* Al1 F6 Rb2 (space group P3̄m1), in the unit cell of K₂AlF₆: WC lowest zone-centre optic mode frequency (negative when imaginary) 65.21 cm-1
* Ba2TiS4 (space group Pnma), Ta on Ti's site: r²SCAN+rVV10 with HSE06 band edges (remark: further charges may be stable) zero-phonon line for hole capture in charge state 0 2.61 eV, reorganization energy for hole capture by the q = 0 defect 0.44 eV, average phonon energy ⟨ħω⟩ for hole trapping at a defect of charge 0 32 meV, lower limit on the Huang–Rhys factor for hole capture by a center of charge 0 13.5, classical barrier for nonradiative hole capture in charge state 0 2.71 eV, peak emission energy Eem for hole capture at charge 0 (if radiative) 2.17 eV